First-principles data

## tetragonal YNiZnGe$_2$ (I$\bar{4}$m2, #119)
r²SCAN results
electronic DOS at the Fermi energy: 0.22 per eV per atom

## trigonal Nb$_3$Fe$_8$Ir (P3m1, #156)
r²SCAN results
electronic DOS at the Fermi energy: 1.04 per eV per atom

## hexagonal Sc$_3$V$_2$Si$_3$ (P6$_3$/mcm, #193)
r²SCAN results
electronic DOS at the Fermi energy: 0.29 per eV per atom

## tetragonal TiCoNiGe (I$\bar{4}$m2, #119)
r²SCAN results
electronic DOS at the Fermi energy: 0.37 per eV per atom

## monoclinic NiCu (Cm, #8)
r²SCAN results
electronic DOS at the Fermi energy: 0.80 per eV per atom

## orthorhombic WPd$_2$ (Immm, #71)
r²SCAN results
electronic DOS at the Fermi energy: 0.55 per eV per atom

## tetragonal Nb$_2$Ru$_5$GaB$_2$ (P4/mbm, #127)
r²SCAN results
electronic DOS at the Fermi energy: 0.43 per eV per atom

## monoclinic TlSn$_2$Cl$_6$ (C2/m, #12)
r²SCAN+rVV10 results
electronic DOS at the Fermi energy: 0.14 per eV per atom

## La2Sc2Si2O (I4/mmm)
r²SCAN results
electronic DOS at the Fermi energy: 0.41 per eV per atom

## monoclinic Mg$_4$In$_2$Ga$_3$ (C2/m, #12)
r²SCAN results
electronic DOS at the Fermi energy: 0.37 per eV per atom

## tetragonal In$_8$Se (I4/mmm, #139)
r²SCAN results
electronic DOS at the Fermi energy: 0.45 per eV per atom

## monoclinic Sr$_2$AgAu$_6$Ga (C2/m, #12)
r²SCAN results
electronic DOS at the Fermi energy: 0.31 per eV per atom